{"formula": "Ni2VGe", "sg": "P2_1/m", "xc": "PBEsol", "cell volume (Z = 2) [Å³]": 95.13}
{"formula": "cubic SrTiO3", "sg": "Pm-3m", "xc": "SevenNet-l3i5 (machine-learned potential)", "cell volume (Z = 1) [Å³]": 61.34}
{"formula": "Mg3TiO4", "sg": "Pm-3m", "xc": "r2SCAN", "cell volume V [Å³]": 77.44, "number of atoms in the cell": 8}
{"formula": "GeSb2S4", "sg": "I-4m2", "xc": "MACE-MPA-0 (machine-learned potential)", "unit-cell volume (Z = 2) [Å³]": 328.1}
{"formula": "VW3Se6Te2", "sg": "P3m1", "xc": "PBE+D3(BJ)", "unit cell volume [Å³]": 249.1, "number of formula units Z": 1}
{"formula": "beta-BeO", "xc": "PBEsol+D3(BJ)", "unit cell volume [Å³]": 56.27, "number of formula units Z": 4}
{"formula": "Zn2MgSeTe2", "sg": "Imm2", "xc": "r²SCAN+D3(BJ)+SOC", "conventional cell volume (12 atoms) [Å³]": 330.1, "volume per atom [Å³]": 27.51}
{"formula": "beta-Nb3Br8", "xc": "SCAN", "cell volume (hexagonal axes, Z = 6) [Å³]": 1770}
{"formula": "hcp Cu", "xc": "PBE", "volume of the unit cell (2 atoms) [Å³]": 23.75}
{"formula": "MnAg3O4", "sg": "C2/m", "xc": "r²SCAN+U", "volume of the unit cell [Å³]": 201.1, "number of formula units Z": 2}
{"formula": "rocksalt PbS", "xc": "rev-vdW-DF2", "cell volume (8 atoms) [Å³]": 219.1}
{"formula": "RbOH·2H2O", "sg": "I4mm", "xc": "r2SCAN", "cell volume V (18 atoms) [Å³]": 175.5}
{"formula": "HfWO4", "sg": "P2_1/c", "xc": "PBEsol", "unit cell volume [Å³]": 141.7, "number of formula units Z": 2}
{"formula": "TiO2", "sg": "Pnma", "xc": "PBE", "cell volume [Å³]": 203.9, "number of formula units Z": 4, "volume per atom [Å³]": 16.99}
{"formula": "monoclinic WO3", "sg": "P2_1/c", "xc": "PET-OMAD-S (machine-learned potential)", "volume of the conventional unit cell [Å³]": 440.5, "number of atoms in the cell": 32}
{"formula": "BePtNb", "sg": "Pnma", "xc": "r2SCAN", "cell volume V (Z = 4) [Å³]": 163.1}